DFT results

CoNiF5 (C2/c)
functional: PBE+U
unit cell volume: 350.8 Å³
number of formula units Z: 4

orthorhombic InSc3O6 (#54)
functional: r²SCAN
unit-cell volume (80 atoms): 977.6 Å³

tetragonal Ag2Ti (#129)
functional: LDA
volume of the unit cell: 95.83 Å³
number of atoms in the cell: 6
volume per atom: 15.97 Å³

orthorhombic Ca2MgS3 (#71)
functional: PBEsol
cell volume (12 atoms): 249.2 Å³
volume per atom: 20.77 Å³

trigonal Cd8TeSe7 (#156)
functional: PBE
unit cell volume: 488.3 Å³
number of formula units Z: 1

triclinic SnZnCu2Te2Se2 (#1)
functional: r²SCAN
volume of the conventional unit cell (Z = 1): 206.1 Å³

rock-salt GaN (Fm-3m)
functional: PBEsol
volume of the conventional unit cell (Z = 4): 75.18 Å³
volume per atom: 9.398 Å³

SrCoPdO6 (P-31m)
functional: CHGNet 0.3.0 (machine-learned potential)
volume of the conventional unit cell (Z = 2): 240.3 Å³

triclinic In2MnS2Se2 (#1)
functional: HSE06
volume of the unit cell (7 atoms): 190.7 Å³

triclinic PbZr2Ca2GeO10 (#1)
functional: r²SCAN
volume of the unit cell: 218.7 Å³
number of formula units Z: 1

tetragonal Zn2AgMgSe4 (#121)
functional: PBEsol
cell volume V (16 atoms): 382.3 Å³
volume per atom: 23.90 Å³

Ag3AuF8 (C222)
functional: r²SCAN
unit cell volume: 402.2 Å³
number of atoms in the cell: 24

monoclinic GaAlPt2Ag2 (#6)
functional: SevenNet-l3i5 (machine-learned potential)
unit cell volume (12 atoms): 193.4 Å³

monoclinic Ni5O8 (#12)
functional: r²SCAN+rVV10
remark: not the ground state
conventional cell volume: 239.5 Å³
number of atoms in the cell: 26

delta′-NbN (P63/mmc)
functional: r²SCAN
volume of the conventional unit cell (Z = 2): 42.62 Å³
volume per atom: 10.65 Å³

MgCdSTe (Pmc21)
functional: HSE06
cell volume V: 231.1 Å³
number of formula units Z: 2

hexagonal Zr3Sc2Si3 (#193)
functional: PBE
cell volume: 306.2 Å³
number of atoms in the cell: 16

alpha-CdSO4 (Pmn21)
functional: revPBE+D3
volume of the unit cell (12 atoms): 150.1 Å³

YMg4Cu (Cmmm)
functional: r²SCAN
conventional cell volume: 1057 Å³
number of formula units Z: 8

AgInP2Se6 (R3)
functional: vdW-DF-cx
unit cell volume (hexagonal axes, Z = 3): 714.9 Å³

orthorhombic CuTa2B2 (#71)
functional: r²SCAN
volume of the conventional unit cell (10 atoms): 112.5 Å³
volume per atom: 11.25 Å³

K2IBr (P4/mmm)
functional: RPBE
unit cell volume: 186.1 Å³
number of atoms in the cell: 4

HgCd3O4 (Pmn21)
functional: r²SCAN
unit cell volume: 265.4 Å³
number of formula units Z: 2

orthorhombic TiWHf2Si4 (#25)
functional: HSE12
cell volume: 129.6 Å³
number of formula units Z: 1
volume per atom: 16.19 Å³

orthorhombic AuAgPd2Sc2 (#38)
functional: HSE12s
unit-cell volume (Z = 2): 213.1 Å³

trigonal GeBr2 (#164)
functional: BEEF-vdW
volume of the unit cell: 98.55 Å³
number of formula units Z: 1
volume per atom: 32.85 Å³

monoclinic AlGa3In4N8 (#6)
functional: PET-OMat-S+D3(BJ) (machine-learned potential)
conventional cell volume (16 atoms): 214.5 Å³

triclinic LiLa2V3O12C2 (#2)
functional: r²SCAN
unit cell volume (20 atoms): 226.2 Å³

SnWMoTe6 (Cm)
functional: r²SCAN+rVV10
unit-cell volume: 503.8 Å³
number of formula units Z: 2
volume per atom: 27.99 Å³

chalcopyrite MgSiP2 (I-42d)
functional: r²SCAN
unit cell volume: 332.8 Å³
number of atoms in the cell: 16
volume per atom: 20.80 Å³

Zn4Se3S (I-42m)
functional: r²SCAN+rVV10
volume of the unit cell: 345.8 Å³
number of formula units Z: 2

tetragonal NiTiSb (#129)
functional: PBEsol
cell volume (6 atoms): 97.28 Å³
volume per atom: 16.21 Å³